Calculated properties

| Formula | Symmetry | System | Theory | Remark | Result |
|---|---|---|---|---|---|
| SnZn2Se4 | I-4, #82 | antimony at the tin position | DD-RSH-CAM | - | (0/1+) CTL above the VBM 1.53 eV; (0/1+) CTL below the CBM 0.61 eV; (1-/0) CTL above the VBM 1.89 eV; (1-/0) CTL below the CBM 0.25 eV |
| arsenopyrite-type rhodium diantimonide | - | tellurium at the antimony position, at (0.35, 0.64, 0.13) on a 4e lattice site | HSE06 hybrid DFT | - | (0/1+) CTL above the VBM 0.12 eV; (0/1+) CTL below the CBM 0.00 eV |
| molybdenum disulfide | P63/mmc, #194 | niobium at the molybdenum position | DD-RSH-CAM | The perfect crystal gains by a distortion that a defect or a carrier set off in another calculation, so it is probably unstable at 0 K, and these numbers are for the undistorted form | (1-/0) CTL above the VBM 0.51 eV; (1-/0) CTL below the CBM 1.32 eV |
| Ta2O3(TeO3)2 | P21/c | Tb on Te's site, site 4e at 0.46 0.06 0.83 | r²SCAN with HSE06 band edges | 4f levels left out | (2+/3+) CTL above the VBM 0.88 eV; (2+/3+) CTL below the CBM 3.79 eV |
| cubic Sc2O3 | Ia-3 | Mg on Sc's site next to a vacancy of Sc | PBE0 | Mg_Sc–v_Sc(+1) can rearrange into a lower defect; the host may rearrange around Mg_Sc–v_Sc(+1) | (0/1+) CTL above the VBM 1.22 eV |
| AgCuHgSiS4 | I-4 | Mg on Cu's site | HSE06 hybrid DFT | - | (0/1+) CTL above the VBM 1.45 eV; (0/1+) CTL below the CBM 0.01 eV |
| In2Cu2TeS3 | C2, #5 | tin at the indium position | r²SCAN with HSE06 band edges | - | (0/1+) CTL above the VBM 0.85 eV; (0/1+) CTL below the CBM 0.19 eV; (1-/0) CTL above the VBM 0.99 eV; (1-/0) CTL below the CBM 0.05 eV |
| Al2Ge2O7 | C2/c, #15 | antimony at the germanium position | HSE06 hybrid DFT | further charges may be stable | (1-/1+) CTL above the VBM 3.75 eV; (1-/1+) CTL below the CBM 1.88 eV |